crystal  symmetry  functional  result
SrPbZrRuO6  #82  MACE-MPA-0 (machine-learned potential)  unit-cell volume (Z = 2) 272.3 Å³; volume per atom 13.61 Å³
Li2MnTeO6  #163  r2SCAN+rVV10  unit-cell volume (Z = 2) 202.6 Å³
Ni2As  #189  PBEsol  unit-cell volume (9 atoms) 109.2 Å³
kesterite-type Cu2ZnGeS4  -  r²SCAN  unit-cell volume (Z = 2) 296.5 Å³
Y3C  Immm  HSE06  unit-cell volume (8 atoms) 206.4 Å³
CrPd2  #71  r²SCAN  unit-cell volume (Z = 2) 88.14 Å³
Zr2WSi2  #127  r²SCAN  unit-cell volume (10 atoms) 170.3 Å³
orthorhombic CaGeO3 perovskite  -  r2SCAN+rVV10  unit-cell volume 205.6 Å³; number of atoms in the cell 20
Ti2RuFeO6  #146  PBEsol  unit-cell volume (hexagonal axes, 30 atoms) 287.0 Å³; volume per atom 9.567 Å³
BaSrAuBi  #216  PET-OMAD-S (machine-learned potential)  unit-cell volume (16 atoms) 519.9 Å³
Cs2TiTeO6  #225  HSE06  unit-cell volume (Z = 4) 532.5 Å³
K2In2Si3GeO12  #1  PBEsol  unit-cell volume 252.2 Å³; number of formula units Z 1
SnHf2SiO8  #2  PBE  unit-cell volume 136.6 Å³; number of formula units Z 1; volume per atom 11.38 Å³
Cs2SrSi4  #146  r²SCAN  unit-cell volume (hexagonal axes) 2859 Å³; number of atoms in the cell 84
YScGa2O6  P21/c  MACE-MPA-0 (machine-learned potential)  unit-cell volume 243.3 Å³; number of formula units Z 2
HfGeO4  #20  MACE-MPA-0 (machine-learned potential)  unit-cell volume (24 atoms) 607.4 Å³; volume per atom 25.31 Å³
LiH4AsCO3  #14  rVV10  unit-cell volume (40 atoms) 425.1 Å³; volume per atom 10.63 Å³
Al3NAs2  P3m1  PBE  unit-cell volume 226.1 Å³; number of formula units Z 2
Ag2AlGaS2Te2  #1  optB86b-vdW  unit-cell volume 204.8 Å³; number of atoms in the cell 8
NaMgHf3Zr  P-3m1  r²SCAN  unit-cell volume (Z = 2) 287.6 Å³; volume per atom 23.97 Å³
In4GaYN6  #8  PET-MAD-S 1.6 (machine-learned potential)  unit-cell volume 365.5 Å³; number of atoms in the cell 24
ScZnIn2  #63  r²SCAN  unit-cell volume 327.4 Å³; number of atoms in the cell 16
AlSe  C2/m  MACE-MPA-0+D3(BJ) (machine-learned potential)  unit-cell volume (8 atoms) 205.4 Å³; volume per atom 25.67 Å³
Sr2Pb4Te3Se3  #12  HSE06  unit-cell volume 787.2 Å³; number of formula units Z 2